Simulation summary

DFT-r2SCAN run on Ba2GdCmO6 (Fm-3m) finished: ΔH_f (incl. SOC) = -3.066 eV per atom, density of states at the Fermi energy including spin-orbit interaction = 0.19 per eV per atom